Computed values

With r²SCAN, we obtain for monoclinic O5Sc2Ti (Cm) a calculated density of 3.54 g cm⁻³, an E_hull (compound itself excluded from the hull) of 121 meV per atom and a cohesive energy (E_coh) of 6.90 eV per atom.
Calculations on L12 Ni3Pt (+1.5% uniaxial strain along [110]) with GGA-PBEsol yield a calculated density of 13.14 g cm⁻³, an avg. NN distance rNN of 2.543 Å, a shortest bond length from Ni to its first coordination sphere of 2.543 Å, a first-shell Ni bond distance (max.) of 2.583 Å and a strain averaged over the two transverse directions of -0.447 %.
With r²SCAN, we obtain for monoclinic AlBaNi2 (C2/m) a calculated density of 4.64 g cm⁻³, an E_hull (compound itself excluded from the hull) of 55 meV per atom, a cohesive energy (E_coh) of 4.06 eV per atom and a DOS at EF of 0.47 per eV per atom.
Calculations on Ba3HfNb4O15 (P4bm) with r²SCAN yield a calculated density of 6.14 g cm⁻³, an E_hull (compound itself excluded from the hull) of 25 meV per atom and a cohesive energy (E_coh) of 6.73 eV per atom.
Calculations on orthorhombic Ba2Cu2O5 (Pna21) with r2SCAN+U+rVV10 yield a calculated density of 5.49 g cm⁻³ and an E_hull (compound itself excluded from the hull) of 47 meV per atom.
With r2SCAN+rVV10, we obtain for triclinic Bi3Cu (P-1) a calculated density of 9.74 g cm⁻³, an E_hull (compound itself excluded from the hull) of 23 meV per atom, a cohesive energy (E_coh) of 2.92 eV per atom and a DOS at EF of 0.19 per eV per atom.
With r²SCAN, we obtain for monoclinic Cd3O2Te4Zn3 (Cm) a calculated density of 5.802 g cm⁻³, an avg. NN distance rNN of 2.325 Å, a cell length a of 23.39 Å, a unit-cell edge length b of 3.975 Å, a c of 6.623 Å and a ∠(a, c) of the conventional cell of 90.33 deg.
Calculations on tetragonal Al5Rh2Ta (I4/mmm) with r²SCAN yield a calculated density of 7.388 g cm⁻³, an avg. NN distance rNN of 2.574 Å, a cell length a of 4.015 Å, a c of 14.55 Å and an average distance from the Rh site to its 12 nearest neighbors of 2.655 Å.
With r2SCAN+rVV10, we obtain for Th3As4 (I-43d) a calculated density of 9.47 g cm⁻³, an E_hull (compound itself excluded from the hull) of -120 meV per atom and a cohesive energy (E_coh) of 6.04 eV per atom.
With r2SCAN+U, we obtain for a statistically disordered mixed crystal of ZnFe0.5V1.5O4 (I41/a) a calculated density of 5.20 g cm⁻³.
Calculations on tetragonal CFe6Ge2 (P4/mmm) with r²SCAN yield a calculated density of 7.78 g cm⁻³.
Calculations on cubic MnPd7 (Fm-3m) with r²SCAN yield a calculated density of 11.12 g cm⁻³, an E_hull (compound itself excluded from the hull) of -1 meV per atom and a cohesive energy (E_coh) of 4.18 eV per atom.
With r²SCAN, we obtain for monoclinic LaPdRhSn2 (P21/m) a calculated density of 8.70 g cm⁻³, an E_hull (compound itself excluded from the hull) of -9 meV per atom, a cohesive energy (E_coh) of 4.84 eV per atom and a DOS at EF of 0.56 per eV per atom.
Calculations on monoclinic CuLa2Te4 (P21) with r2SCAN+rVV10 yield a calculated density of 6.68 g cm⁻³, an E_hull (compound itself excluded from the hull) of 38 meV per atom, a cohesive energy (E_coh) of 4.57 eV per atom and a DOS at EF of 0.07 per eV per atom. Experimentally, Cu0.5LaTe2 (alloy, orthorhombic, Pbcm) has a density of 6.84 g/cm³ (X-ray density).
Calculations on tetragonal F4NiV (P-421m) with r2SCAN+U yield a calculated density of 4.36 g cm⁻³ and an E_hull (compound itself excluded from the hull) of 54 meV per atom.
Calculations on cubic In7Ni3 (Im-3m) with r²SCAN yield a calculated density of 8.39 g cm⁻³, an E_hull (compound itself excluded from the hull) of -15 meV per atom, a cohesive energy (E_coh) of 3.26 eV per atom and a DOS at EF of 0.21 per eV per atom.
With r²SCAN, we obtain for tetragonal Ge3La2Ni4Zn (P-4m2) a calculated density of 7.768 g cm⁻³, an avg. NN distance rNN of 2.574 Å, a cell length a of 4.179 Å, a c of 9.742 Å and a d_avg (Ni site to first-shell neighbours) of 2.422 Å.
Calculations on α-tetraphosphorus tetrasulfide (C2/c) with r2SCAN+D4 yield a calculated density of 2.24 g cm⁻³ and an E_hull (compound itself excluded from the hull) of 26 meV per atom. As measured, it has a density of 2.26 g/cm³ (α).
With GGA-PBEsol, we obtain for tetragonal AgAl4AuCa6 (I4/mmm) a calculated density of 3.726 g cm⁻³, an avg. NN distance rNN of 3.133 Å, a cell length a of 5.156 Å, a c of 21.90 Å and an average distance from the Al site to its 14 nearest neighbors of 3.378 Å.
With r²SCAN, we obtain for orthorhombic BCu2S3 (Cmc21) a calculated density of 4.26 g cm⁻³, an E_hull (compound itself excluded from the hull) of 18 meV per atom, a cohesive energy (E_coh) of 4.21 eV per atom and a DOS at EF of 0.66 per eV per atom.
Calculations on cubic ordered W0.25Mo0.75 (Fm-3m) with r²SCAN yield a calculated density of 12.47 g cm⁻³, an E_hull (compound itself excluded from the hull) of 1 meV per atom, a cohesive energy (E_coh) of 6.21 eV per atom and a DOS at EF of 0.53 per eV per atom.
Calculations on monoclinic CrS2Se6Ti3 (Cm) with r2SCAN+rVV10 yield a calculated density of 4.86 g cm⁻³, an E_hull (compound itself excluded from the hull) of 26 meV per atom, a cohesive energy (E_coh) of 4.59 eV per atom and a DOS at EF of 0.30 per eV per atom.
Calculations on amorphous silicon calcium phosphorus titanium oxide (Ca/(Si+Ca+P+Ti) = 0.16, P/(Si+Ca+P+Ti) = 0.06, Ti/(Si+Ca+P+Ti) = 0.06) with r2SCAN+rVV10 (remark: a learned potential made the glass) yield a mass density (ρ) of 2.503 g cm⁻³, a Young's modulus of 61.365 GPa, an average cation coordination number of 4.322, a mean bond length ⟨d⟩ of 1.793 Å and an energy of formation from the elements of -3.001 eV per atom.
Calculations on orthorhombic CuGa2HO4 (Pmn21) with r2SCAN+D4 yield a calculated density of 5.73 g cm⁻³ and an E_hull (compound itself excluded from the hull) of 19 meV per atom.
Calculations on tetragonal RbRu2S2 (I4/mmm) with r²SCAN yield a calculated density of 5.73 g cm⁻³, an E_hull (compound itself excluded from the hull) of -5 meV per atom, a cohesive energy (E_coh) of 4.54 eV per atom and a DOS at EF of 0.26 per eV per atom.
With r²SCAN, we obtain for cubic CCa2 (Fm-3m) a calculated density of 2.499 g cm⁻³, an avg. NN distance rNN of 2.709 Å, a cell length a of 6.257 Å and an average distance from the Ca site to its 4 nearest neighbors of 2.709 Å.
With r²SCAN, we obtain for α-strontium germanate a calculated density of 4.33 g cm⁻³, an E_hull (compound itself excluded from the hull) of -35 meV per atom and a cohesive energy (E_coh) of 5.36 eV per atom. In the lab, SrGeO3 (triclinic, P-1) shows a density of 4.47 g/cm³ (direct density measurement).
With r2SCAN+rVV10, we obtain for tetragonal GaInPb2Te5 (I4/mmm) a calculated density of 6.26 g cm⁻³, an E_hull (compound itself excluded from the hull) of 163 meV per atom, a cohesive energy (E_coh) of 2.99 eV per atom and a DOS at EF of 0.06 per eV per atom.
Calculations on NaSbTeO6 (P-31c) with r²SCAN yield a calculated density of 5.06 g cm⁻³, an E_hull (compound itself excluded from the hull) of -51 meV per atom and a cohesive energy (E_coh) of 4.01 eV per atom.
Calculations on MgNpTiO6 (P42nm) with r²SCAN yield a calculated density of 6.37 g cm⁻³ and a cohesive energy (E_coh) of 6.20 eV per atom.
Calculations on orthorhombic PdTa6Te (Cmcm) with r²SCAN yield a calculated density of 14.11 g cm⁻³, an E_hull (compound itself excluded from the hull) of 70 meV per atom, a cohesive energy (E_coh) of 6.90 eV per atom and a DOS at EF of 0.70 per eV per atom.
Calculations on hexagonal Mo3RbS3 (P63/m) with r²SCAN yield a calculated density of 4.92 g cm⁻³.